Simulation summary

PBEsol+DMFT run on Al3AgTi2 (space group Cmmm) finished: Sommerfeld coefficient γ = 9.888 mJ/(mol K²)
r²SCAN run on rock salt LuSe finished: energy above hull (E_hull) = 48 meV per atom, cohesion energy = 5.19 eV/atom, DOS at the Fermi level = 0.46 per eV per atom, unrenormalized Sommerfeld coefficient γ0 = 2.18 mJ/(mol K²), mass density = 9.57 g/cc